compound & symmetry & case & functional & remark & result \\
\hline
SrHgGeSe$_{4}$ & Ama2, #40 & at 300 K & r2SCAN+rVV10 & - & phonon frequency below which 50% of the heat is carried for a grain size of 100 nm 40 cm-1; phonon frequency below which 90% of the heat is carried for a grain size of 100 nm 88 cm-1 \\
Mg$_{5}$CdPt$_{4}$Au$_{2}$ & I4/mmm, #139 & - & MACE-MPA-0 (machine-learned potential) & - & lowest zone-center optical phonon frequency (negative if imaginary) 53.83 cm-1 \\
Ta2C(0001) on Cu2ZnGeS4(001) & - & - & r2SCAN+rVV10 & this method failed a lab check: work of separation & work per unit area to separate the interface into two free surfaces 3.22 J/m^2 \\
Pd$_{14}$Au$_{8}$Hg$_{20}$Cd$_{19}$S$_{14}$ & P$\bar{4}$m2, #115 & - & r2SCAN+rVV10 & - & net magnetization 0.00 μB per atom \\